{"formula": "Cs2NaGdSb2", "sg": "Ibam", "xc": "r²SCAN+rVV10 shifted to the HSE06 gap", "static refractive index n(0)": 2.54, "high-frequency relative permittivity": 6.46, "optical constant n at 589 nm": 3.41, "birefringence in the long-wavelength limit": 0.161, "birefringence at 589 nm": 0.844, "absorption threshold for vertical transitions at α = 1 μm⁻¹ [eV]": 2.09}